| formula | symmetry | case | functional | remark | result |
|---|---|---|---|---|---|
| HfTaSnS6 | Cm, no. 8 | - | rev-vdW-DF2 | - | DOS within ~0.2 eV of E_F 0.244 states/eV per atom |
| MgZn2S3 | Imm2 | - | r2SCAN meta-GGA | - | dominant Raman mode frequency 104 cm⁻¹; area % of the strongest Raman peak 36; absolute Raman scattering efficiency of the strongest line 22 ×10⁻⁹ per cm per sr; total Raman efficiency S_tot 61 ×10⁻⁹ per cm per sr; average high-frequency dielectric constant ε_∞ 4.80 |
| Sr2Pd3AuBi4 | P-4m2, no. 115 | - | r2SCAN+rVV10 | - | real part ε_1 of the complex permittivity for 633 nm light -3.6; imaginary part of the dielectric constant at a wavelength of 633 nm 10 |
| Sc2RuAg3(101) surface | P4/mmm, no. 123 | top layer ScAg, then RuAg | r2SCAN meta-GGA | - | surface energy γ 1.5 J/m^2 |
| Na3AgCl3Br | Pm-3m, no. 221 | - | r2SCAN meta-GGA | - | cell volume per atom 23 Å^3/atom |
| Sr3Zn2Sb4 | C2/m, no. 12 | - | r2SCAN+rVV10 | - | stiffness matrix element C11 72.5 GPa; stiffness matrix element C12 24.1 GPa; stiffness matrix element C13 19.7 GPa; stiffness matrix element C22 75.6 GPa; stiffness matrix element C23 37.9 GPa; stiffness matrix element C33 70.3 GPa |
| InAlCl4 | P21/c | gap: HSE06 | the Bethe-Salpeter equation (on r2SCAN's bands, from HSE06's gap) | - | energy of the lowest optically active exciton (with E_g from HSE06) 4.17 eV |
| strontium lutetium oxide (SrLu2O4) | Fddd, no. 70 | Ba-for-Sr substitution, 1 in 4 | mBJ | - | calculated widest band gap in the vicinity of the Fermi level 5.364 eV; calculated occupied-unoccupied gap 5.364 eV |
| δ-elemental gallium | - | - | r2SCAN meta-GGA | - | real part ε_1 of the complex permittivity for 633 nm light -51; imaginary part of the dielectric constant at a wavelength of 633 nm 29 |
| ZnAu2O4 | I41/a, no. 88 | - | r2SCAN meta-GGA | - | high-frequency dielectric constant ε_∞ 7.74; refr. index 2.78; optical birefringence 0.244; optical reflectivity at photon energies below E_g 0.222; electronic polarizability 13.8 Å³ per formula unit; max. polar LO freq. 671 cm⁻¹ |
| CaBeO2 | I-42d | neutral O vacancy, O-rich | r2SCAN meta-GGA | - | formation energy 7.2 eV |
| Hf2Nb2Rh | I4/mmm, no. 139 | dilute-limit Sr incorporation | r2SCAN meta-GGA | - | Sr solution energy E_sol 2.92 eV; dissolution energy of strontium at saturation 2.92 eV; volume change per Sr solute atom 11.1 Å3 |
| Ag2Co3(P2O7)2 | P-1 | - | r2SCAN+U and HSE06 | - | static k value 9 |
| Pnma SnS(100) on I4/mmm Bi2O2Se(101) | - | - | r2SCAN+rVV10 | - | work of separation W_sep 0.504 J/m^2; shortest interatomic distance across the interface 2.21 Å; interface dipole 0.824 eV |
| C13H8AgF3N2O3S2 | P-1, no. 2 | - | r2SCAN+rVV10 | - | ⟨q_Bader⟩(Ag) 0.66 e; ⟨q_Bader⟩(C) 0.27 e; ⟨q_Bader⟩(O) -1.39 e; ⟨q_Bader⟩(N) -1.29 e; ⟨q_Bader⟩(H) 0.09 e; ⟨q_Bader⟩(S) 1.91 e |
| Hf4Ni2Ga5 | P2/m | - | r2SCAN meta-GGA | - | color coordinate L* 77; color coordinate a* 0.00; CIELAB b* (+ yellow, − blue) 1; C* value in CIELAB color space 1 |
| Ni2CuZn | Cm, no. 8 | - | r2SCAN meta-GGA | - | spectral reflectance R(λ) at 450 nm 54 %; spectral reflectance R(λ) at 550 nm 58 %; spectral reflectance R(λ) at 633 nm 61 %; spectral reflectance R(λ) at 650 nm 61 % |
| Sr2CaSnTe4 | P2/m, no. 10 | - | r2SCAN+rVV10 shifted to the HSE06 gap | - | long-wavelength refractive index 2.79; high-frequency dielectric constant ε_∞ 7.76; refractive index n (λ = 589 nm) 3.19; birefringence in the long-wavelength limit 0.063; birefringence Δn at 589 nm 0.144; E_onset (direct absorption, α = 1/μm) 2.46 eV |
| amorphous silicon aluminum oxynitride (Al/(Si+Al) = 0.24, N/(N+O) = 0.18) | - | - | r2SCAN+rVV10 | a learned potential made the glass | mass per unit volume 2.56 g/cc |
| Sc4Ni3Pt2 | C2/m, no. 12 | - | r2SCAN meta-GGA | - | worst-axis resistivity scaling figure of merit ρ_0 × λ 18.5 ×10⁻¹⁶ Ω m² |
| Gd3ScO | Pm-3m, no. 221 | at 4.5 GPa | SevenNet-0 (machine-learned potential) | not the ground state | cell volume per atom 23 Å^3/atom |
| RbYbI3 | Pnma, no. 62 | - | r2SCAN+rVV10 | - | conduction-band density-of-states effective mass 0.80 m0; effective density of states at the conduction band edge at 300 K 1.8e+19 cm⁻³; splitting between the lowest and second-lowest conduction bands 0.00 eV; energy separation ΔE to the next valence band 0.00 eV |
| Co8Ga | I4/mmm, no. 139 | - | r2SCAN meta-GGA | - | electronic DOS at the Fermi energy 0.59 per eV per atom |
| BaGeTeO6 | P312, no. 149 | missing Te atom | DD-RSH-CAM | - | (2-/4-) level relative to the valence band maximum 6.12 eV; (2-/4-) level's depth below the conduction band minimum 0.94 eV; (4-/6-) level relative to the valence band maximum 6.81 eV; (4-/6-) level's depth below the conduction band minimum 0.24 eV |